First-principles data

[GGA-PBE] Ni2GeSi (P21/m): volume of the conventional unit cell = 104.0 Å³, number of formula units Z = 2
[r2SCAN+SOC] Ga2InRu6Nb3 (Immm, #71): volume of the conventional unit cell (Z = 2) = 361.0 Å³
[r2SCAN+rVV10] CoRuP (P-62m): volume of the conventional unit cell = 103.9 Å³, number of formula units Z = 3, volume per atom = 11.54 Å³
[GGA-PBEsol] Sr2ZnP2 (Ibam): volume of the conventional unit cell (20 atoms) = 486.9 Å³
[OFR2] InAuPd (Imma, #74): volume of the conventional unit cell (12 atoms) = 244.7 Å³
[DFT-LDA] Zn8S3Se5 (R3m, #160): volume of the conventional unit cell (hexagonal axes, 48 atoms) = 981.5 Å³, volume per atom = 20.45 Å³
[r2SCAN meta-GGA] B2 RuZr (Pm-3m, #221): volume of the conventional unit cell = 34.64 Å³, number of formula units Z = 1
[r2SCAN+rVV10] B9C2N9 (P-6m2, #187): volume of the conventional unit cell (20 atoms) = 176.0 Å³